Calculated properties

| formula | symmetry | system | theory | remark | result |
|---|---|---|---|---|---|
| Be2TeS | I-42d | N on Te's site | HSE06 | - | transition level above valence band (0/-1) 0.13 eV; transition level below conduction band (0/-1) 2.86 eV |
| PtS (platinum sulfide) | P42/m, #84 | Re(Pt) (site 2 of 3), substitution level 1/16 | r2SCAN | - | net spin moment of the cell 1 μB; largest spin moment on one atom 0.656 μB |
| C7H7NO2Se4 | P21/c, #14 | - | rVV10 | - | hole mass (harmonic mean over directions) 2.316 m_e; shear modulus (Hill average) 7.97 GPa; Young's modulus (Hill average) 20.57 GPa; Poisson's ratio (Hill average) 0.291 |
| beta-AgO3V | Cm, #8 | Cl(O), at (0.43, 0, 0.85), Wyckoff 2a | HSE06 | further charges may be stable | transition level above valence band (+1/0) 0.95 eV; transition level below conduction band (+1/0) 1.90 eV |